| Crystal | Symmetry | Method | Imaginary refractive index k of the film at 193 nm | 193 nm refractive index (RI) of the film |
|---|---|---|---|---|
| lanthanum tin oxide La₁₀Sn₄O₃ | No. 139 | r2SCAN+rVV10, with independent particles | 1.87 | 1.00 |